| Compound | Method | Remark | Result |
|---|---|---|---|
| W2C(010) (Pbcn)/CaGeN2(100) (I-42d) | r2SCAN+rVV10 | this method failed a lab check: work of separation | work of separation 3.67 J/m² |
| Cmcm Pd3Te2(110) on P-3m1 La2O3(0001) | r2SCAN+rVV10 | this method failed a lab check: work of separation | work of separation 0.83 J/m² |
| IrF3(10-14) (R-3c)/BaTiO3(110) (P4mm) | r2SCAN+rVV10 | - | work of separation 2.67 J/m²; shortest distance across 1.89 Å; interface dipole 2.54 eV |
| AlPO4(0001) (P3121)/SnO2(101) (P42/mnm) | r2SCAN+rVV10 | - | work of separation 1.92 J/m²; shortest distance across 1.77 Å; interface dipole 1.56 eV |
| YAg(110) (Pm-3m)/FeNi3(100) (Pm-3m), fit 4 | r2SCAN+rVV10 | - | work of separation 3.41 J/m²; shortest distance across 2.50 Å; contact potential -1.35 eV |
| AlP(100) (F-43m)/Cu2ZnGeS4(001) (I-42m) | r2SCAN+rVV10 | - | work of separation 2.01 J/m²; shortest distance across 2.23 Å; interface dipole 1.17 eV |
| Na3P(10-10) (P63/mmc)/CdF2(111) (Fm-3m) | r2SCAN+rVV10 | - | work of separation 0.95 J/m²; shortest distance across 2.16 Å; interface dipole -1.18 eV |
| P4/nmm BaZrN2(001) on I4/mmm Bi2O2Te(103) | r2SCAN+rVV10 | - | work of separation 0.96 J/m²; shortest distance across 2.22 Å; interface dipole -2.04 eV |
| Ta(110) (Im-3m)/ZnSnF6(01-12) (R-3) | r2SCAN+rVV10 | this method failed a lab check: work of separation | work of separation 2.23 J/m² |
| ZnSe(110) (F-43m)/MoO3(100) (Pnma) | r2SCAN+rVV10 | - | work of separation 0.299 J/m²; shortest distance across 2.14 Å; interface dipole -0.791 eV |
| Ir(111)/Sr-terminated SrZrO3(101) | r2SCAN+rVV10 | this method failed a lab check: a work of adhesion's change between two substrates | work of separation 1.04 J/m²; work of adhesion (at most twice the metal's surface energy) 1.04 J/m²; contact angle 130 degrees |
| Ga(010) on AlN(11−20) (wurtzite structure) | r2SCAN+rVV10 | this method failed its lab check | work of separation 1.66 J/m²; work of adhesion (at most twice the metal's surface energy) 1.66 J/m² |
| Cr(110)/LaScO3(100) | r2SCAN+rVV10 | this method failed a lab check: a work of adhesion's change between two substrates | work of separation 2.12 J/m²; work of adhesion (at most twice the metal's surface energy) 2.12 J/m²; contact angle 109 degrees |
| Nb4N5(100) (I4/m)/V2MoO8(010) (Cmm2) | r2SCAN+rVV10 | this method failed a lab check: work of separation | work of separation 2.67 J/m² |
| Sc5Ge3(10-11) (P63/mcm)/CoSn2(101) (I4/mcm) | r2SCAN+rVV10 | - | work of separation 2.14 J/m²; shortest distance across 2.34 Å; contact potential -1.03 eV |
| Ba(110)/Ti-terminated TiB2(0001) | r2SCAN+rVV10 | - | work of separation 1.98 J/m²; work of adhesion (at most twice the metal's surface energy) 0.80 J/m²; contact angle 0 degrees; spacing 2.99 Å |
| CuAl(001) (C2/m)/VIr3(100) (Pm-3m) | r2SCAN+rVV10 | - | work of separation 4.66 J/m²; shortest distance across 2.50 Å; contact potential -0.74 eV |
| MoS2(0001) (R3m)/ScN(100) (Fm-3m) | r2SCAN+rVV10 | - | work of separation 0.52 J/m²; shortest distance across 3.03 Å; interface dipole 0.67 eV |
| RuSi(100) (P213)/SrMg2Bi2(10-11) (P-3m1) | r2SCAN+rVV10 | - | work of separation 1.72 J/m²; shortest distance across 2.68 Å; interface dipole 0.91 eV |
| IrO2(100) (P42/mnm)/Ti2GaC(10-10) (P63/mmc) | r2SCAN+rVV10 | - | work of separation 4.20 J/m²; shortest distance across 1.87 Å; contact potential 1.98 eV |
| TiNb3O6(10-11) (R-3)/AlSb(110) (F-43m) | r2SCAN+rVV10 | - | work of separation 1.29 J/m²; shortest distance across 1.79 Å; interface dipole -0.823 eV |
| TbHg(111) (Pm-3m)/Cu(111) (Fm-3m), fit 2 | r2SCAN+rVV10 | - | work of separation 2.63 J/m²; shortest distance across 2.63 Å; contact potential -0.809 eV |
| Mo(110) on Ca-ended CaZrO3(010) (orthorhombic perovskite structure) | r2SCAN+rVV10 | this method failed a lab check: a work of adhesion's change between two substrates | work of separation 1.38 J/m²; work of adhesion (at most twice the metal's surface energy) 1.38 J/m²; contact angle 126 degrees |
| K(110) on Li2O(110) (antifluorite structure) | r2SCAN+rVV10 | this method failed a lab check: a work of adhesion's change between two substrates | work of separation 0.34 J/m²; work of adhesion (at most twice the metal's surface energy) 0.26 J/m²; contact angle 0 degrees |